hexagonal NbSi2 was studied in PET-OMat-S (machine-learned potential), where its volume of the unit cell (Z = 3) equals 133.2 Å³.
Tl2O3 (Ia-3) was studied in vdW-DF3-opt2, where its volume of the unit cell equals 1217 Å³ and its number of formula units Z equals 16.
Within r2SCAN, α-BeSO4 is found to have a volume of the unit cell of 139.6 Å³ and a number of atoms in the cell of 12.
ScZrGe4 (Amm2) was studied in PET-MAD-S 1.6 (machine-learned potential), where its volume of the unit cell (12 atoms) equals 220.4 Å³.
ferroelectric LiNbO3 was studied in revPBE, where its volume of the unit cell (hexagonal axes, 30 atoms) equals 336.2 Å³ and its volume per atom equals 11.21 Å³.
Within LDA, Zr3InN (Cmcm) is found to have a volume of the unit cell of 352.8 Å³, a number of atoms in the cell of 20 and a volume per atom of 17.64 Å³.
Within r2SCAN, RhSn4 (I41/acd) is found to have a volume of the unit cell of 928.8 Å³ and a number of formula units Z of 8.
Within HSE06, Ra2CuSeO6 (I4/mmm) is found to have a volume of the unit cell (20 atoms) of 270.6 Å³.
MoW3Te8 (Cm) was studied in rVV10, where its volume of the unit cell equals 1297 Å³ and its number of formula units Z equals 4.
Ga4TeSeS2 (P3m1) was studied in PBE+D3(BJ), where its volume of the unit cell equals 195.4 Å³ and its number of formula units Z equals 1.
Within PBEsol, LaScNb2O8 (Cm) is found to have a volume of the unit cell (Z = 2) of 318.3 Å³.
Within PBE+D3, MgSn2ZnO4 (I4mm) is found to have a volume of the unit cell of 278.9 Å³, a number of formula units Z of 2 and a volume per atom of 17.43 Å³.
MgZn4O5 (I4/m) was studied in N12, where its volume of the unit cell (20 atoms) equals 190.4 Å³.
D022 TiAl3 was studied in EAM (force field) (remark: doubtful: it relaxed to a cell whose proportions differ from the given one's by over 8%), where its volume of the unit cell (Z = 2) equals 133.4 Å³ and its volume per atom equals 16.68 Å³.
Within SCAN, Na3Ag3Sb2 (R-3m) is found to have a volume of the unit cell (hexagonal axes) of 610.3 Å³, a number of atoms in the cell of 24 and a volume per atom of 25.43 Å³.
SrNbO3 (R-3c) was studied in MACE-MPA-0 (machine-learned potential), where its volume of the unit cell (hexagonal axes) equals 403.2 Å³ and its number of formula units Z equals 6.
Within r2SCAN, Ac2Hg3Ga4Sn (P-4m2) is found to have a volume of the unit cell of 242.6 Å³, a number of formula units Z of 1 and a volume per atom of 24.26 Å³.
Fr3LiIrO4 (C2/c) was studied in r2SCAN, where its volume of the unit cell equals 784.8 Å³ and its number of formula units Z equals 4.
Ba3In2Sb4 (C2/m) was studied in r2SCAN+rVV10, where its volume of the unit cell equals 653.9 Å³ and its number of formula units Z equals 2.
Within r2SCAN+rVV10, Sr3CeS7 (Imm2) is found to have a volume of the unit cell of 549.3 Å³, a number of atoms in the cell of 22 and a volume per atom of 24.97 Å³.
Ru16Si15Sb (Fm-3m) was studied in r2SCAN, where its volume of the unit cell equals 1623 Å³ and its number of formula units Z equals 4.
IrAl3 (P63/mmc) was studied in r2SCAN, where its volume of the unit cell equals 122.3 Å³ and its number of atoms in the cell equals 8.
InGaPSb (P2221) was studied in r2SCAN, where its volume of the unit cell equals 217.4 Å³, its number of formula units Z equals 2 and its volume per atom equals 27.17 Å³.
La4Au3Zn (Pmm2) was studied in r2SCAN, where its volume of the unit cell (8 atoms) equals 221.9 Å³.